DFT results

crystal, symmetry, case, method, cleavage energy [J/m2]
In2TeSe, "R3m, No. 160", "nanosheet, 3-layer slab", r2SCAN+D3(BJ), 0.3
1T-SnSe2, -, "nanosheet, 1-layer-thick film", PBEsol+D3, 0.4
hexagonal graphite (C), -, "nanosheet, 2-layer slab", DFT-LDA, 0.1
TlGaSeTe, "P3m1, No. 156", "nanosheet, 1-layer-thick film", PBE+D3(BJ), 0.3
WMoSe4, Pmmn, "sheet, 5 layers", PBE+D3(BJ), 0.6
BiSbSTe2, "R3m, No. 160", "nanosheet, 1-layer-thick film", PBE+D3(BJ), 0.4
WO2, "P63/mmc, No. 194", "nanosheet, 2-layer slab", rev-vdW-DF2, 0.3
r-BN, R3m, "sheet, 2 layers", DFT-LDA, 0.2